Calculations on As4Se4 in No. 14 with r2SCAN meta-GGA yield a bulk modulus K of 8 GPa.

With r2SCAN+rVV10, we obtain for Ba2Sr2AsPH2 in No. 4 a bulk modulus K of 33 GPa.

Calculations on spinel Sn3N4 in No. 227 with r2SCAN, Reuss's bound at 300 K yield a bulk modulus K of 181 GPa. Measurements on Sn3N4 (Fd-3m) find a bulk modulus of 149 GPa (γ, spinel, equation of state).

Calculations on Ga2O(PO4) in No. 2 with r2SCAN meta-GGA yield a bulk modulus K of 108 GPa.

With DFT (PBEsol), we obtain for Sc2HfN2 in Immm a bulk modulus K of 168 GPa.

Calculations on K2MgSnTe4 in No. 121 with r2SCAN+rVV10 yield a bulk modulus K of 21 GPa.

Calculations on LaIr2Si2 in I4/mmm with r2SCAN meta-GGA yield a bulk modulus K of 156 GPa.

Calculations on NaNbSiO5 in P21/c with r2SCAN meta-GGA yield a bulk modulus K of 91 GPa.

Calculations on Ca3BiAs in No. 59 with r2SCAN+rVV10 yield a bulk modulus K of 41 GPa.

Calculations on Rb2Li2SiO4 in No. 2 with r2SCAN meta-GGA yield a bulk modulus K of 52 GPa.

Calculations on MgCo3Mn6O16 in No. 156 with SevenNet-l3i5 (machine-learned potential) (remark: not the ground state) yield a bulk modulus K of 125 GPa.

With r2SCAN meta-GGA, we obtain for TiTa2Au in No. 129 a bulk modulus K of 177 GPa.